DFT results

Calculations on Cd4Zn2Te3S3 in C2 with LDA yield a volume of the unit cell (Z = 2) of 635.6 Å³. With r²SCAN+rVV10, we obtain for KNa3Al4S6 in C2/m a volume of the conventional unit cell of 608.7 Å³ and a number of formula units Z of 2. Calculations on AgVOF4 in P21/c with HSE06+D3 yield a conventional cell volume of 374.1 Å³, a number of formula units Z of 4 and a volume per atom of 13.36 Å³. With r²SCAN+SOC, we obtain for Ti2RuSi2 in Immm a cell volume V of 146.6 Å³ and a number of formula units Z of 2. With r2SCAN, we obtain for Au₂RhRu in No. 119 a unit cell volume of 123.5 Å³, a number of atoms in the cell of 8 and a volume per atom of 15.43 Å³. With r2SCAN, we obtain for AlAgCu₂S₄ in No. 121 a unit cell volume (Z = 2) of 306.3 Å³. Calculations on cubic tricopper arsenide with r2SCAN yield a cell volume V (64 atoms) of 876.8 Å³. Calculations on B1 yttrium phosphide with r2SCAN yield a unit-cell volume (8 atoms) of 183.4 Å³. Calculations on Al₂Cu₂Si in No. 164 with r2SCAN yield a unit cell volume (Z = 1) of 72.20 Å³. With r²SCAN+D3(BJ)-ATM, we obtain for Mo₂W₂AlTa in No. 139 a unit cell volume (24 atoms) of 379.4 Å³. Calculations on Ca3V2O8 in R-3m with r²SCAN+U yield a unit cell volume (hexagonal axes, Z = 3) of 541.3 Å³. Calculations on Pd₂YP₂ in No. 139 with LDA yield a cell volume V of 156.8 Å³, a number of atoms in the cell of 10 and a volume per atom of 15.68 Å³.